DFT results

crystal & space group & method & result \\
\hline
Sc2HfP2 (scandium hafnium phosphide) & No. 127 & r²SCAN & C11 230 GPa; C12 54.4 GPa; C13 65.5 GPa; C33 199 GPa; C44 76.9 GPa; C66 91.6 GPa \\
Sr2RuSbO6 & P21/c & r²SCAN & C46 7.6 GPa \\
TiV8Mo3 & P3m1 & r²SCAN & C11 317 GPa; C12 155 GPa; C13 166 GPa; C33 272 GPa; C44 71.3 GPa; C14 0.2 GPa \\
Mn3AlB4 (manganese aluminum boride) & No. 47 & r²SCAN & C11 186 GPa; C12 44.7 GPa; C13 84.3 GPa; C22 452 GPa; C23 103 GPa; C33 379 GPa \\
Sr3Ag2Zn2 & C2/m & r²SCAN & C46 0.1 GPa \\
C3H15Cl3MnNO3P & No. 4 & r²SCAN+rVV10 & C46 -1.5 GPa \\
C3H12NNaO8P2 & No. 2 & r²SCAN+rVV10 & C45 -5.7 GPa; C46 -3.1 GPa; C56 0.9 GPa \\
intermetallic TaFeCoGa & No. 216 & r²SCAN & C11 306 GPa; C12 139 GPa; C44 133 GPa \\
intermetallic Sr3Ag3Al & No. 12 & r²SCAN & C46 3.4 GPa \\
SrNiF5 & P21/c & r²SCAN+U & C44 28.5 GPa; C55 35.0 GPa; C66 39.4 GPa; C15 2.6 GPa; C25 2.0 GPa; C35 -12.4 GPa \\
As2OS2 & P-1 & r²SCAN+rVV10 & C11 41.2 GPa; C12 9.6 GPa; C13 7.3 GPa; C22 48.1 GPa; C23 13.3 GPa; C33 42.4 GPa \\
intermetallic YMgPt6 & No. 123 & r²SCAN & C11 269 GPa; C12 157 GPa; C13 158 GPa; C33 269 GPa; C44 95.3 GPa; C66 88.9 GPa \\
distorted infinite-layer CaFeO2 & - & r²SCAN+U & C11 300 GPa; C12 79.0 GPa; C13 72.2 GPa; C33 106 GPa; C44 27.9 GPa; C66 60.2 GPa \\
Mg2V2O7 & C2/m & r²SCAN & C46 2.1 GPa \\
Lu6WO12 (lutetium tungsten oxide) & No. 148 & r²SCAN & C11 259 GPa; C12 133 GPa; C13 103 GPa; C33 296 GPa; C44 84.7 GPa; C14 -11.4 GPa \\
strontium orthotitanate & No. 14 & r²SCAN & C46 -6.4 GPa \\